| formula | symmetry | theory | result |
|---|---|---|---|
| ThSb2N | I4/mmm, no. 139 | r2SCAN+rVV10 | unit cell volume (Z = 4) 434.4 Å³ |
| CoFeMn | P2_1/m, no. 11 | r²SCAN | unit cell volume 73.50 Å³; number of atoms in the cell 6 |
| Ni12Fe3Ge | P4/mmm, no. 123 | r²SCAN | unit cell volume 174.6 Å³; number of formula units Z 1 |
| Ag4Sb | C2/m, no. 12 | MS-PBEl | unit-cell volume (10 atoms) 186.6 Å³ |
| Y2MgCo2 | P4/mbm | r²SCAN | volume of the unit cell (Z = 2) 209.6 Å³; volume per atom 20.96 Å³ |
| Bi2AuAgSr2 | P-6m2, no. 187 | PET-OMAD-S (machine-learned potential) | volume of the unit cell (6 atoms) 173.8 Å³; volume per atom 28.96 Å³ |
| Ga4PdSc5 | P4/mmm, no. 123 | r²SCAN | unit-cell volume (10 atoms) 185.2 Å³ |
| C6H2Cl4InN2S4 | Cmcm, no. 63 | r2SCAN+rVV10 | unit-cell volume 1279 Å³; number of formula units Z 4 |
| GaVC2 | P63mc | PET-MAD-S 1.6 (machine-learned potential) | unit-cell volume 96.29 Å³; number of formula units Z 2; volume per atom 12.04 Å³ |
| V2Fe3MgO8 | C2/m, no. 12 | r²SCAN | unit cell volume 292.0 Å³; number of formula units Z 2 |
| ThZrCN4 | Pm, no. 6 | r²SCAN | volume of the unit cell 118.8 Å³; number of atoms in the cell 7 |
| GaInPAs | R3m, no. 160 | PBE | unit cell volume (hexagonal axes) 301.1 Å³; number of formula units Z 3; volume per atom 25.09 Å³ |
| Al2SrPo4 | I422, no. 97 | rev-vdW-DF2 | unit cell volume 509.3 Å³; number of atoms in the cell 14; volume per atom 36.38 Å³ |
| orthorhombic SiP2 | Pnma, no. 62 | r²SCAN | conventional cell volume (24 atoms) 515.8 Å³ |
| TaSi4Ge5 | Cm, no. 8 | PET-OMat-S (machine-learned potential) | unit-cell volume 458.6 Å³; number of formula units Z 2; volume per atom 22.93 Å³ |
| GaMg3 | Pm-3m | BEEF-vdW | unit cell volume 83.13 Å³; number of formula units Z 1; volume per atom 20.78 Å³ |